Calculated properties

an optimally tuned hybrid (PBE-based) predicts that RbScO2 (R-3m) has a tuned short-range Fock exchange fraction α of 25.6 % and a spread of the Wannier function used for tuning of 1.26 Å².
an optimally tuned hybrid (PBE-based) gives orthorhombic ordered Cd0.6Zn0.4Te0.2Se0.8 (Imm2, orthorhombic) a tuned short-range Fock exchange fraction α of 34.0 % and a spread of the Wannier function used for tuning of 3.50 Å².